First-principles data

* HgCdSTe (R3m): Stillinger-Weber (force field) conventional cell volume (hexagonal axes, 24 atoms) 697.7 Å³
* NaSnP (P63mc): DFT-HSE06 conventional cell volume (Z = 2) 153.5 Å³
* CdZn3S3Te (P3m1): Stillinger-Weber (force field) conventional cell volume 186.4 Å³, number of atoms in the cell 8, volume per atom 23.30 Å³
* ilmenite-type MgSnO3 (R-3): DFT (LDA) conventional cell volume (hexagonal axes) 330.5 Å³, number of formula units Z 6
* BaScPt2Zn (I-4m2): DFT-r2SCAN conventional cell volume (10 atoms) 222.8 Å³, volume per atom 22.28 Å³
* Ru3IrNi2 (P3m1): PET-OMat-S (machine-learned potential) conventional cell volume 78.58 Å³, number of formula units Z 1, volume per atom 13.10 Å³
* W2O5 (P2/m): r²SCAN+U conventional cell volume 188.3 Å³, number of formula units Z 2
* Li2In2SiSe6 (Cc): DFT (LDA) conventional cell volume 1046 Å³, number of atoms in the cell 44
* NpOI (P4/nmm): r²SCAN+D3(BJ) conventional cell volume (Z = 2) 148.4 Å³
* Ti2NbCN2 (I4/mmm): DFT-r2SCAN conventional cell volume 121.6 Å³, number of atoms in the cell 12
* B1 ZrN: DFT-PBE conventional cell volume 97.04 Å³, number of atoms in the cell 8
* CaMg(PO4)F (C2/c): DFT-r2SCAN conventional cell volume 362.2 Å³, number of formula units Z 4